Computed values

At the r²SCAN level, LiNi2Sb (lithium nickel antimonide) (Fm-3m) shows a lowest optical phonon at the zone centre (negative if imaginary) of 141.5 cm⁻¹.

According to HSE06, Cs3Mn3V4O16 (P-1) (temperature: 300) has a share of the heat-carrying phonons' scattering that is by four-phonon collisions at 300 K by the Boltzmann equation in HSE06 of 24.5 % and a free path beyond which half of the heat is carried at 300 K by the Boltzmann equation in HSE06 of 2.0 nm.

According to r2SCAN+rVV10, C20H14N2 (P-1) has a field gradient Vzz (N) of -9.38 ×10²¹ V/m², a field gradient's asymmetry (N) of 0.31, a quadrupole coupling size (N) of 4.64 MHz and a highest NQR line (N) of 3.83 MHz.

At the r²SCAN level, Ba2MgIn4Al3 (P-4m2) shows a volume of 27.2 Å³ per atom.